DFT results

When tetragonal SrAlGa₅ in P4mm, no. 99 is calculated with DFT-r2SCAN (remark: doubtful: the cell and its end members may not have kept one structure), the ΔE_mix vs. P4/mmm SrGa₆ and P4/mmm SrAl₆ is 0.311 meV/atom.